Computed values

1. CsCl-type CoSi (Pm-3m): HSEsol average DOS within approximately ±0.4 eV of the Fermi level 0.095 states/eV per atom, near-E<sub>F</sub> spin polarization 47.53 %, maximum atom-resolved spin moment 1.061 Bohr magnetons
2. TiWSi2O8 (Imm2), 1 + 1 superlattice: PBEsol average DOS within approximately ±0.4 eV of the Fermi level 0.340 states/eV per atom, near-E<sub>F</sub> spin polarization 18.15 %, maximum atom-resolved spin moment 0.252 Bohr magnetons
3. Mg<sub>2</sub>Pt<sub>4</sub>AlSi<sub>3</sub> (P-4m2, #115): LAK average DOS within approximately ±0.4 eV of the Fermi level 0.379 states/eV per atom
4. Nb2NiAl8 (P4/mmm): LDA average DOS within approximately ±0.4 eV of the Fermi level 0.533 states/eV per atom
5. Zr<sub>2</sub>CuGe<sub>4</sub> (Cmcm, #63), silicon on the germanium site (Si<sub>Ge</sub>) (site 3 of 4), 12.5% Si doping: r2SCAN average DOS within approximately ±0.4 eV of the Fermi level 0.278 states/eV per atom
6. TiPd<sub>2</sub> (I4/mmm, #139), cadmium on the titanium site (Cd<sub>Ti</sub>), 20% Cd doping: PBEsol average DOS within approximately ±0.4 eV of the Fermi level 0.657 states/eV per atom
7. AgCu<sub>7</sub> (Cmmm, #65), neutral silver-on-copper antisite (Ag<sub>Cu</sub>) (site 3 of 3), 32 atoms per supercell: TASK average DOS within approximately ±0.4 eV of the Fermi level 0.256 states/eV per atom
8. CaMgLa2 (P4/mmm), Sr substituting for Ca, 1 in 8: PBEsol average DOS within approximately ±0.4 eV of the Fermi level 1.245 states/eV per atom
9. Sr4Pd3AuZn4 (Pm): HSE06 average DOS within approximately ±0.4 eV of the Fermi level 0.387 states/eV per atom, energy relative to the composition-weighted average of SrPdZn and SrAuZn in their Pnma forms 3.392 meV/atom
10. Y<sub>4</sub>PtGa<sub>3</sub> (P1, #1), neutral platinum interstitial (Pt<sub>i</sub>), 32 atoms per supercell: MS-B86bl average DOS within approximately ±0.4 eV of the Fermi level 0.741 states/eV per atom
11. V<sub>2</sub>Ru<sub>3</sub>Ir<sub>3</sub> (Pm, #6): BEEF-vdW average DOS within approximately ±0.4 eV of the Fermi level 0.977 states/eV per atom
12. Ni<sub>3</sub>Bi<sub>2</sub>Se<sub>2</sub> (I2<sub>1</sub>3, #199), phosphorus on the selenium site (P<sub>Se</sub>), 1 out of 8: optB88-vdW average DOS within approximately ±0.4 eV of the Fermi level 0.389 states/eV per atom
13. ZrCoC (P-62m), neutral C vacancy (9-fold site), 27-atom cell: r2SCAN average DOS within approximately ±0.4 eV of the Fermi level 0.408 states/eV per atom, near-E<sub>F</sub> spin polarization -8.92 %, total magnetic moment per cell 6.739 Bohr magnetons, maximum atom-resolved spin moment 1.298 Bohr magnetons
14. AuSn3Te4 (R3m), neutral Te-on-Au antisite, 32-atom cell: LDA average DOS within approximately ±0.4 eV of the Fermi level 0.316 states/eV per atom
15. Zr4CN2 (I-4m2): r2SCAN average DOS within approximately ±0.4 eV of the Fermi level 0.504 states/eV per atom
16. LuScMnFe3C4 (C2): PBEsol average DOS within approximately ±0.4 eV of the Fermi level 0.552 states/eV per atom, energy relative to the composition-weighted average of LuScMn<sub>4</sub>C<sub>4</sub> and LuScFe<sub>4</sub>C<sub>4</sub> in their F222 forms -4.320 meV/atom
17. ordered InSb<sub>0.5</sub>As<sub>0.5</sub> (P-6m2, #187), at 3 GPa: PBEsol average DOS within approximately ±0.4 eV of the Fermi level 0.428 states/eV per atom
18. Hf2GaC (R3m): PBEsol average DOS within approximately ±0.4 eV of the Fermi level 0.338 states/eV per atom
19. C<sub>4</sub>N<sub>5</sub>Se<sub>3</sub> (P-1, #2): r2SCAN+D3(BJ) average DOS within approximately ±0.4 eV of the Fermi level 0.186 states/eV per atom
20. Ta<sub>2</sub>WAlC<sub>2</sub> (P3m1, #156), zirconium on the tantalum site (Zr<sub>Ta</sub>) (site 3 of 4), 1 out of 16: HSE06 (remark: doubtful: the cells may differ in a second way, such as a distortion that only some of them made, so their differences needn't come from the stated change) average DOS within approximately ±0.4 eV of the Fermi level 0.251 states/eV per atom
21. SrPtIn (Pnma, #62): PBEsol average DOS within approximately ±0.4 eV of the Fermi level 0.512 states/eV per atom
22. Nb<sub>5</sub>Sn (P2/m, #10): mTASK average DOS within approximately ±0.4 eV of the Fermi level 0.724 states/eV per atom
23. Hf<sub>2</sub>ZrTa<sub>3</sub>Mn<sub>6</sub> (Cmmm, #65): PBEsol average DOS within approximately ±0.4 eV of the Fermi level 0.857 states/eV per atom, near-E<sub>F</sub> spin polarization -15.76 %, maximum atom-resolved spin moment 0.266 Bohr magnetons
24. Sc<sub>2</sub>Te<sub>2</sub>S (C2/c, #15): PBEsol average DOS within approximately ±0.4 eV of the Fermi level 0.139 states/eV per atom, highest Γ-point phonon frequency of the simulation cell 288.7 cm⁻¹, energy relative to the composition-weighted average of Sc<sub>2</sub>S<sub>3</sub> and Sc<sub>2</sub>Te<sub>3</sub> in their C2/c forms 51.34 meV/atom